Simulation summary

Task: estimate the DFT (PBEsol) result for RbMoSO6 [P312].
Answer: M_tot per f.u. 0.23 Bohr magnetons

Task: estimate the r2SCAN+U result for Bi3Ni2TaO9 [P21/c].
Answer: M_tot per f.u. 0.00 Bohr magnetons

Task: estimate the r2SCAN meta-GGA result for Ca(BrO3)2·H2O [P21/c].
Answer: M_tot per f.u. 0.00 Bohr magnetons

Task: estimate the DFT (PBEsol) result for CrTaN2 [Cm] (remark: not the ground state).
Answer: M_tot per f.u. 1.69 Bohr magnetons

Task: estimate the DFT-LDA result for Ge2MoSiO6 [R3] (remark: another spin order may be lower).
Answer: M_tot per f.u. 2.00 Bohr magnetons

Task: estimate the r2SCAN+rVV10 result for Mo4O11I2 [C2].
Answer: M_tot per f.u. 0.00 Bohr magnetons

Task: estimate the r2SCAN meta-GGA result for Ca2SnGeTe4 [Cm].
Answer: M_tot per f.u. 0.00 Bohr magnetons

Q: What does r2SCAN meta-GGA give for Sc2CoGa2 [C2/m]?
A: The M_tot per f.u. is 0.00 Bohr magnetons.

Task: estimate the r2SCAN meta-GGA result for Si3As4 [C2/m].
Answer: M_tot per f.u. 0.00 Bohr magnetons

Q: What does r2SCAN meta-GGA give for KEuAu5Si3 [P4mm]?
A: The M_tot per f.u. is 0.00 Bohr magnetons.

Task: estimate the r2SCAN meta-GGA result for LaPrAl2O6 [Pmma] (remark: 4f moments left out).
Answer: M_tot per f.u. 0.00 Bohr magnetons

Task: estimate the r2SCAN+rVV10 result for LiBaBiTe [P4/nmm].
Answer: M_tot per f.u. 0.00 Bohr magnetons

Task: estimate the vdW-DF3-opt2 result for As2Se3 [R-3m].
Answer: M_tot per f.u. 0.00 Bohr magnetons

Task: estimate the WC result for RhFe [Cmmm] (remark: another spin order may be lower).
Answer: M_tot per f.u. 3.17 Bohr magnetons

Q: What does rev-vdW-DF2 give for SrPbO2 [Fdd2]?
A: The M_tot per f.u. is 0.00 Bohr magnetons.

Q: What does r2SCAN+rVV10 give for CsCd4As3 [P4/mmm]?
A: The M_tot per f.u. is 0.00 Bohr magnetons.

Q: What does r2SCAN meta-GGA give for PbBeGeO4 [Cm]?
A: The M_tot per f.u. is 0.00 Bohr magnetons.

Q: What does r2SCAN+rVV10 give for InI [P4/nmm]?
A: The M_tot per f.u. is 0.00 Bohr magnetons.

Task: estimate the r2SCAN+rVV10 result for Na2HgF4 [I41/amd].
Answer: M_tot per f.u. 0.00 Bohr magnetons

Task: estimate the HSE06 hybrid DFT result for MnZrF6 [R-3] (remark: other calculations of this phase find no net moment).
Answer: M_tot per f.u. 5.00 Bohr magnetons

Task: estimate the DFT (PBEsol) result for RuPt2AgCu4 [R-3m] (remark: another spin order may be lower).
Answer: M_tot per f.u. 1.89 Bohr magnetons

Task: estimate the r2SCAN meta-GGA result for SrGa2O4 [P21/m].
Answer: M_tot per f.u. 0.00 Bohr magnetons

Q: What does r2SCAN meta-GGA give for Hf5AlSn2 [I4/mcm]?
A: The M_tot per f.u. is 0.00 Bohr magnetons.

Task: estimate the r2SCAN+rVV10 result for Ca5Al2Bi6 [Pbam].
Answer: M_tot per f.u. 0.00 Bohr magnetons

Q: What does DFT-LDA give for Co3AgCu3 [Imm2] (remark: another spin order may be lower)?
A: The M_tot per f.u. is 4.43 Bohr magnetons.

Task: estimate the OFR2 result for Pb2VMo2Se10 [P-3m1] (remark: another spin order may be lower).
Answer: M_tot per f.u. 1.14 Bohr magnetons

Q: What does r2SCAN meta-GGA give for LiSn2P2 [R-3m]?
A: The M_tot per f.u. is 0.00 Bohr magnetons.

Task: estimate the r2SCAN+rVV10 result for NaCu4O(PO4)2Cl [P21/c].
Answer: M_tot per f.u. 0.00 Bohr magnetons

Task: estimate the r2SCAN+rVV10 result for RbBiZrS4 [P2/m].
Answer: M_tot per f.u. 0.00 Bohr magnetons

Task: estimate the r2SCAN+U result for RbCe(SO4)2·H2O [P21/c].
Answer: M_tot per f.u. 1.00 Bohr magnetons

Task: estimate the AM05 result for L12 FePt3 [Pm-3m] (remark: not the ground state).
Answer: M_tot per f.u. 4.3 Bohr magnetons

Q: What does DFT (PBE) give for Mn2Rh4AlSi [P4/mmm]?
A: The M_tot per f.u. is 9.01 Bohr magnetons.